{"compound": "Mn4Nb2O9", "space_group": "P-3c1", "method": "r2SCAN+U", "oxygen evolution overpotential η [V]": 0.51, "Gibbs free energy change for converting adsorbed OH to adsorbed O [eV]": 1.74, "ΔG_OH* [eV]": 0.83}